With r2SCAN, we obtain for LaNiAgGe2 (I-4m2, tetragonal) (remark: metallic, and in good metals electrons carry most of the heat) a B/G of 2.14, a longitudinal wave velocity of 4.61 km/s, a speed of sound (transverse waves) of 2.47 km/s, an average speed of sound of 2.76 km/s, a θD of 308 K and a minimum lattice thermal conductivity κ_min of 0.74 W/(m·K).

Calculations on ZrTaP (Pnma, orthorhombic) with r2SCAN (remark: metallic, and in good metals electrons carry most of the heat) yield a B/G of 1.73, a longitudinal wave velocity of 5.83 km/s, a speed of sound (transverse waves) of 3.33 km/s, an average speed of sound of 3.70 km/s, a θD of 429 K and a minimum lattice thermal conductivity κ_min of 1.1 W/(m·K).

With r2SCAN, we obtain for Pd2CuAg6 (C2/m, monoclinic) (remark: metallic, and in good metals electrons carry most of the heat) a B/G of 3.55, a longitudinal wave velocity of 4.00 km/s, a speed of sound (transverse waves) of 1.81 km/s, an average speed of sound of 2.04 km/s, a θD of 241 K and a minimum lattice thermal conductivity κ_min of 0.67 W/(m·K).

With r²SCAN+rVV10, we obtain for C10H16CdN2O4S4 (P-1) a B/G of 2.44, a longitudinal wave velocity of 3.47 km/s, a speed of sound (transverse waves) of 1.79 km/s, an average speed of sound of 2.00 km/s, a θD of 271 K and a minimum lattice thermal conductivity κ_min of 0.81 W/(m·K).

Calculations on Nb2Fe3Ru (P6_3/mmc, hexagonal) with r2SCAN (remark: metallic, and in good metals electrons carry most of the heat) yield a B/G of 2.73, a longitudinal wave velocity of 5.61 km/s, a speed of sound (transverse waves) of 2.78 km/s, an average speed of sound of 3.12 km/s, a θD of 385 K and a minimum lattice thermal conductivity κ_min of 1.1 W/(m·K).

Calculations on dolomite-type barium titanium borate with r2SCAN yield a B/G of 2.23, a longitudinal wave velocity of 6.36 km/s, a speed of sound (transverse waves) of 3.37 km/s, an average speed of sound of 3.77 km/s, a θD of 489 K and a minimum lattice thermal conductivity κ_min of 1.4 W/(m·K).

With r2SCAN, we obtain for ZnCr4Se8 (F-43m) (remark: metallic, and in good metals electrons carry most of the heat) a B/G of 2.01, a longitudinal wave velocity of 4.18 km/s, a speed of sound (transverse waves) of 2.29 km/s, an average speed of sound of 2.55 km/s, a θD of 274 K and a minimum lattice thermal conductivity κ_min of 0.64 W/(m·K).

With r2SCAN, we obtain for Sr2BiF2 (I4/mmm, tetragonal) (remark: metallic, and in good metals electrons carry most of the heat) a B/G of 2.02, a longitudinal wave velocity of 3.62 km/s, a speed of sound (transverse waves) of 1.98 km/s, an average speed of sound of 2.21 km/s, a θD of 228 K and a minimum lattice thermal conductivity κ_min of 0.51 W/(m·K).

Calculations on Sr3NiInO6 (C2/c, monoclinic) with r²SCAN+U yield a B/G of 1.89, a longitudinal wave velocity of 5.85 km/s, a speed of sound (transverse waves) of 3.26 km/s, an average speed of sound of 3.63 km/s, a θD of 453 K and a minimum lattice thermal conductivity κ_min of 1.2 W/(m·K).

With r2SCAN, we obtain for LaZnTl (P6_3/mmc, hexagonal) (remark: metallic, and in good metals electrons carry most of the heat) a B/G of 1.45, a longitudinal wave velocity of 3.64 km/s, a speed of sound (transverse waves) of 2.18 km/s, an average speed of sound of 2.41 km/s, a θD of 242 K and a minimum lattice thermal conductivity κ_min of 0.50 W/(m·K).

With r2SCAN, we obtain for CaMg2Si2 (I4/mmm) (remark: metallic, and in good metals electrons carry most of the heat) a B/G of 1.62, a longitudinal wave velocity of 6.87 km/s, a speed of sound (transverse waves) of 4.00 km/s, an average speed of sound of 4.43 km/s, a θD of 476 K and a minimum lattice thermal conductivity κ_min of 1.1 W/(m·K).

With r2SCAN, we obtain for SrF3 (P2_1/m, monoclinic) a B/G of 3.12, a longitudinal wave velocity of 4.70 km/s, a speed of sound (transverse waves) of 2.23 km/s, an average speed of sound of 2.51 km/s, a θD of 310 K and a minimum lattice thermal conductivity κ_min of 0.88 W/(m·K).

With r2SCAN, we obtain for AuSiAs (C2, monoclinic) a B/G of 1.99, a longitudinal wave velocity of 4.24 km/s, a speed of sound (transverse waves) of 2.33 km/s, an average speed of sound of 2.59 km/s, a θD of 281 K and a minimum lattice thermal conductivity κ_min of 0.66 W/(m·K).

With r2SCAN, we obtain for SrCaY2In4 (R-3m) (remark: metallic, and in good metals electrons carry most of the heat) a B/G of 2.05, a longitudinal wave velocity of 3.74 km/s, a speed of sound (transverse waves) of 2.04 km/s, an average speed of sound of 2.27 km/s, a θD of 222 K and a minimum lattice thermal conductivity κ_min of 0.47 W/(m·K).

Calculations on V6RhSi (Pm-3) with r2SCAN (remark: metallic, and in good metals electrons carry most of the heat) yield a B/G of 2.09, a longitudinal wave velocity of 7.18 km/s, a speed of sound (transverse waves) of 3.88 km/s, an average speed of sound of 4.33 km/s, a θD of 547 K and a minimum lattice thermal conductivity κ_min of 1.5 W/(m·K).

Calculations on Co2Ta11Se8 (Pnnm, orthorhombic) with r2SCAN (remark: metallic, and in good metals electrons carry most of the heat) yield a B/G of 1.83, a longitudinal wave velocity of 3.63 km/s, a speed of sound (transverse waves) of 2.04 km/s, an average speed of sound of 2.27 km/s, a θD of 252 K and a minimum lattice thermal conductivity κ_min of 0.60 W/(m·K).

Calculations on perovskite calcium manganite (Pnma, orthorhombic) with r²SCAN+U yield a B/G of 1.70, a longitudinal wave velocity of 8.67 km/s, a speed of sound (transverse waves) of 4.98 km/s, an average speed of sound of 5.53 km/s, a θD of 757 K and a minimum lattice thermal conductivity κ_min of 2.2 W/(m·K). In experiments on it, the Debye temperature is 490 K (orthorhombic distorted perovskite, ceramic, calorimetric, from T^3 term, 3-10 K, thermal-relaxation calorimetry).

Calculations on PdInSn (F-43m, cubic) with r2SCAN (remark: metallic, and in good metals electrons carry most of the heat) yield a B/G of 3.01, a longitudinal wave velocity of 3.88 km/s, a speed of sound (transverse waves) of 1.86 km/s, an average speed of sound of 2.09 km/s, a θD of 222 K and a minimum lattice thermal conductivity κ_min of 0.54 W/(m·K).

Calculations on praseodymium oxybromide (P4/nmm, tetragonal) with r2SCAN yield a B/G of 1.46, a longitudinal wave velocity of 3.26 km/s, a speed of sound (transverse waves) of 1.95 km/s, an average speed of sound of 2.16 km/s, a θD of 231 K and a minimum lattice thermal conductivity κ_min of 0.51 W/(m·K).

Calculations on Sr2TiGeO6 (Fm-3m, cubic) with r2SCAN yield a B/G of 1.53, a longitudinal wave velocity of 7.99 km/s, a speed of sound (transverse waves) of 4.72 km/s, an average speed of sound of 5.23 km/s, a θD of 691 K and a minimum lattice thermal conductivity κ_min of 1.9 W/(m·K).

With r2SCAN, we obtain for Ag2Zn9In (R-3m, rhombohedral) (remark: metallic, and in good metals electrons carry most of the heat) a B/G of 4.98, a longitudinal wave velocity of 3.64 km/s, a speed of sound (transverse waves) of 1.45 km/s, an average speed of sound of 1.64 km/s, a θD of 195 K and a minimum lattice thermal conductivity κ_min of 0.58 W/(m·K).

Calculations on YbMgPd (Pnma, orthorhombic) with r2SCAN (remark: metallic, and in good metals electrons carry most of the heat) yield a B/G of 2.42, a longitudinal wave velocity of 3.56 km/s, a speed of sound (transverse waves) of 1.84 km/s, an average speed of sound of 2.06 km/s, a θD of 220 K and a minimum lattice thermal conductivity κ_min of 0.52 W/(m·K).

Calculations on CaZrO3 (P4mm) with r2SCAN yield a B/G of 5.19, a longitudinal wave velocity of 6.04 km/s, a speed of sound (transverse waves) of 2.36 km/s, an average speed of sound of 2.68 km/s, a θD of 330 K and a minimum lattice thermal conductivity κ_min of 1.0 W/(m·K).

Calculations on Rb (I4/mmm) with r2SCAN (remark: metallic, and in good metals electrons carry most of the heat) yield a B/G of 2.87, a longitudinal wave velocity of 1.61 km/s, a speed of sound (transverse waves) of 0.78 km/s, an average speed of sound of 0.88 km/s, a θD of 58 K and a minimum lattice thermal conductivity κ_min of 0.09 W/(m·K). Measurements on Rb (Im-3m) find a Debye temperature of 54 K (0 K). Measurements on Rb (bcc, Im-3m) find a longitudinal speed of sound of 1430 m/s (293 K) and a transverse speed of sound of 770 m/s.